La1 Pd2 (space group Cmcm)
functional: r2SCAN
average interband dielectric loss factor ε″ over the 800–2500 nm band: 27

Ir4 Ti3 Zn1 (space group Pmma)
functional: r2SCAN
average interband dielectric loss factor ε″ over the 800–2500 nm band: 31